Computed values

Ba<sub>4</sub>GaSbO<sub>8</sub> (No. 65) by r²SCAN -> electron effective mass m<sub>n</sub>* (density of states) 0.44 m₀, N<sub>c</sub> at 300 K 7.3e+18 per cm³, energy separation between the two lowest conduction bands 0.90 eV, hole effective mass m<sub>h</sub>* 2.8 m₀, density-of-states mass m<sub>d</sub>* for holes 5.8 m₀, effective density of states at the valence band edge at 300 K 3.5e+20 per cm³
LaZn<sub>2</sub>GaAl (No. 44) by r²SCAN -> E<sub>form</sub> -0.54 eV atom⁻¹
SrYPd10 (Pmmm) by r²SCAN -> volume per atom 18.1 Å³/atom
Lu2O2(O2) (C2/m), N on O's site, site 4i at 0.4 0 0.55 by r²SCAN with HSE06 band edges -> ZPL of the conduction-band-to-defect transition (initial charge state 0) 3.25 eV, Franck–Condon shift for electron capture at charge 0 1.08 eV, average phonon energy ⟨ħω⟩ for electron trapping at a defect of charge 0 85 meV, lower bound on the HR factor for electron capture at charge 0 12.7, classical nonradiative multiphonon (NMP) barrier for electron capture in charge state 0 1.09 eV, peak photon energy emitted if electron capture by the 0 charge state is radiative 2.17 eV
ZrPtGa (P-62c) by r²SCAN -> relative increase in electrical resistivity with temperature at 300 K 0.35 % per K, resistivity ρ at T = 77 K 34 μΩ cm, 8 nm wire resistivity at 300 K along the best of three axes 90 μΩ cm, current-weighted electron mean free path at 300 K 2.3 nm, transport relaxation time τ<sub>tr</sub> (Drude model, 300 K) 7.7 fs, electronic thermal conductivity from the Wiedemann–Franz law at 300 K 4.1 W/(m K)
CaB<sub>2</sub>ZrS<sub>3</sub>O<sub>3</sub> (No. 1) by GGA-PBEsol -> aggregate shear-wave velocity V<sub>S</sub> 3.290 km/s, Debye temperature Θ<sub>D</sub> from the average sound velocity 443.4 K
Pnma TiSi(110) on P63/mmc WSe2(0001) by r²SCAN+rVV10 (remark: this method failed a lab check: work of separation) -> interfacial work of separation 0.582 J/m^2
1L-TiNBr/1L-PtTe<sub>2</sub> by HSE06 with r²SCAN's spin-orbit shift (remark: unreliable, as it has next to no gap) -> theoretical band gap of PtTe<sub>2</sub> 0.646 eV, theoretical band gap of TiNBr 1.60 eV
Ca<sub>2</sub>Mg<sub>3</sub>Ga<sub>2</sub> (No. 12) by r²SCAN -> average QTAIM atomic volume of Ca 16.1 Å^3, average QTAIM atomic volume of Mg 17.0 Å^3, average QTAIM atomic volume of Ga 44.7 Å^3
CaBi<sub>2</sub> (No. 63), conduction electrons by r²SCAN + spin-orbit coupling (remark: The undoped crystal's own electrons and holes change the coefficient by 10 μV/K or more up to 10²¹ per cm³ at 300 K, up to 10²¹ at 600 K and up to 10²¹ at 900 K, and the second set's often at heavier doping and lower temperature too. Those values hang on the overlap, and on giving electrons and holes the same relaxation time. r2SCAN can close a real gap) -> thermopower at 300 K for a doping level of 1e+18 cm⁻³ -20 uV/K, thermopower at 300 K for a doping level of 1e+19 cm⁻³ -20 uV/K, thermopower at 300 K for a doping level of 1e+20 cm⁻³ -20 uV/K, thermopower at 300 K for a doping level of 1e+21 cm⁻³ -11 uV/K
Mg<sub>6</sub>RhAg<sub>2</sub> (No. 164) by r²SCAN -> average QTAIM atomic volume of Mg 8.1 Å^3, average QTAIM atomic volume of Rh 33.1 Å^3, average QTAIM atomic volume of Ag 41.6 Å^3
CuP<sub>3</sub>O<sub>8</sub> (No. 12) by r²SCAN -> crystal density 3.23 g/cm³
WMoTe<sub>3</sub>Se (No. 156) by r²SCAN+rVV10 -> E<sub>form</sub> -0.28 eV atom⁻¹
hexagonal soda ash by r²SCAN -> C–O nearest-neighbor distance 1.29 Å, Na–O nearest-neighbor distance 2.31 Å
Rb2NaU2O7 (Cmcm) by r²SCAN+U shifted to the HSE06 gap -> refractive index n along [100] at λ = 589 nm 1.96, index of refraction for b-polarized light (589 nm) 1.98, n<sub>c</sub>(589 nm) 1.96
KYBeF<sub>6</sub> (No. 11), calculated at 300 K by r²SCAN -> phonon frequency below which 90% of the heat is carried 350 cm-1
Cs<sub>2</sub>Na<sub>2</sub>HgSb<sub>2</sub> (No. 166) by GGA-PBEsol (remark: doubtful) -> low-frequency dielectric constant 9.5
Cu<sub>5</sub>Mg<sub>4</sub>Te<sub>3</sub>O<sub>18</sub> (No. 15) by r²SCAN+U -> average Cu Bader charge 1.25 e, average Mg Bader charge 1.76 e, average Te Bader charge 3.43 e, average O Bader charge -1.31 e
zinc-blende cadmium(II) sulfide (No. 216), +1.5% shear deformation between [110] and [001] by TASK -> conduction-band effective mass 0.21 m₀ [experiment: unstrained CdS (P63mc): electron mass 0.2 m_e (300 K)]
Ga<sub>2</sub>PbBr<sub>6</sub> (No. 146) by rVV10 -> minimum optical phonon frequency ω<sub>min</sub> at the Γ point (imaginary modes negative) 31.81 cm-1
HfTiSeTe3 (Pm) by DFT-LDA (remark: doubtful: it includes the strain energy of another functional's geometry) -> E<sub>form</sub> -0.87 eV atom⁻¹
MnMg2GdH8 (P-3m1, No. 164) by r²SCAN -> magnetization 0.79 T
CaYbGe2N4 (I-4) by r²SCAN -> electron effective mass m<sub>n</sub>* (density of states) 0.38 m₀, N<sub>c</sub> at 300 K 5.9e+18 per cm³, energy separation between the two lowest conduction bands 1.35 eV, energy separation between the two highest valence bands 0.00 eV
SeF (P1) by r²SCAN+rVV10 -> electron effective mass m<sub>n</sub>* (density of states) 1.2 m₀, N<sub>c</sub> at 300 K 3.4e+19 per cm³, energy separation between the two lowest conduction bands 1.02 eV, hole effective mass m<sub>h</sub>* 1.3 m₀, density-of-states mass m<sub>d</sub>* for holes 3.3 m₀, effective density of states at the valence band edge at 300 K 1.5e+20 per cm³